DFT results

[r²SCAN+rVV10] CaMgTe2 (I-42d): cell volume = 609.8 Å³, number of formula units Z = 4
[PET-OMat-S (machine-learned potential)] Zr3Ta2AlC2 (P3m1): volume of the unit cell (8 atoms) = 133.6 Å³
[DFT-LDA] InGa3O6 (R3): volume of the conventional unit cell (hexagonal axes) = 304.2 Å³, number of formula units Z = 3
[DFT (PBEsol)] Ag₂S₄SiZn (Pmn2₁): volume of the conventional unit cell (Z = 2) = 322.1 Å³, volume per atom = 20.13 Å³
[r²SCAN+rVV10] Ba₃MgTl (Cmcm): volume of the unit cell (Z = 4) = 874.4 Å³
[r²SCAN+rVV10] K2PbH2S3 (P1): unit cell volume (8 atoms) = 188.2 Å³
[HSE06 hybrid DFT] Mg₂O₈P₂Sr (P-3): conventional cell volume = 186.9 Å³, number of atoms in the cell = 13
[r2SCAN meta-GGA] Mn₂PtZn (I4/mmm): volume of the conventional unit cell (Z = 2) = 117.5 Å³
[DFT-LDA] HfSi₂Ti (Cmmm): unit cell volume = 121.9 Å³, number of atoms in the cell = 8
[DFT (PBE)] L10 AuCu: unit cell volume = 30.01 Å³, number of formula units Z = 1
[PET-OMat-S (machine-learned potential)] Al₂Nb (Fm-3m): unit cell volume (12 atoms) = 244.2 Å³, volume per atom = 20.35 Å³
[DFT (PBEsol)] CaInAlSe4 (I-4) (remark: doubtful: it relaxed to a cell whose proportions differ from the given one's by over 8%): conventional cell volume (14 atoms) = 385.2 Å³
[DFT (PBEsol)] CaTi2Sn2 (P4/nmm): unit cell volume (10 atoms) = 238.9 Å³
[TM] Al₉Co₂Sr (P6/mmm): unit cell volume (Z = 1) = 204.7 Å³
[r2SCAN meta-GGA] Si₃Ti₂Y₂ (Pnma): conventional cell volume = 1074 Å³, number of formula units Z = 8, volume per atom = 19.17 Å³
[optPBE-vdW] AuCu₂In₂NiTa₂ (P-4m2): unit-cell volume = 131.9 Å³, number of formula units Z = 1
[r2SCAN meta-GGA] Rb4STe (R-3m): cell volume V (hexagonal axes) = 818.1 Å³, number of atoms in the cell = 18
[r2SCAN meta-GGA] P₂S₃Se₃Ti (P1): unit cell volume (Z = 1) = 230.0 Å³
[GFN1-xTB (tight binding)] zinc-blende AlAs (F-43m): unit-cell volume (8 atoms) = 173.5 Å³
[r2SCAN meta-GGA] MnO₆PaPt (C2/c): unit-cell volume (Z = 4) = 430.6 Å³
[DFT (PBEsol)] BaGaGe₂Pd (Fmm2): volume of the conventional unit cell (Z = 4) = 426.5 Å³
[SevenNet-0 (machine-learned potential)] Co₂CrGa (I4/mmm): unit cell volume (8 atoms) = 94.06 Å³
[DFT (PBEsol)] double perovskite CoFeLa₂O₆ (R-3): volume of the unit cell (hexagonal axes, Z = 3) = 334.7 Å³
[r²SCAN+SOC] In3Al2PSb4 (R3m): unit cell volume (hexagonal axes) = 925.3 Å³, number of atoms in the cell = 30
[DFT-LDA] Au₄Hg₂Y (I4/mmm): conventional cell volume = 271.4 Å³, number of atoms in the cell = 14
[RPBE] CNb₂Sn MAX phase: unit cell volume = 130.5 Å³, number of formula units Z = 2, volume per atom = 16.31 Å³
[r2SCAN meta-GGA] Ca2Pd3Ga4Al (P-4m2): unit cell volume = 188.9 Å³, number of formula units Z = 1
[HSE06 hybrid DFT] Ti3Pd5 (P4/mmm): cell volume = 122.3 Å³, number of atoms in the cell = 8
[MACE-MPA-0 (machine-learned potential)] Fe3Co5 (Pmm2): volume of the conventional unit cell (8 atoms) = 92.13 Å³, volume per atom = 11.52 Å³
[DFT (PBEsol)] AgAl₄AuCa₆ (I4/mmm): unit cell volume = 582.2 Å³, number of formula units Z = 2, volume per atom = 24.26 Å³
[PBE+U] Ir₂Mn₄O₉ (P-3c1): unit cell volume = 342.3 Å³, number of formula units Z = 2
[MACE-MPA-0+D3(BJ) (machine-learned potential)] Ce₃HfO₈ (P4/mmm): volume of the unit cell (12 atoms) = 152.0 Å³, volume per atom = 12.66 Å³